r²SCAN predicts that Sc4Mg3Au (P4/mmm) has a unit-cell volume of 176.5 Å³, a number of formula units Z of 1 and a volume per atom of 22.06 Å³.

GGA-PBEsol predicts that Zn$_{2}$HgTe$_{3}$ (P3m1) has a unit-cell volume of 180.6 Å³ and a number of atoms in the cell of 6.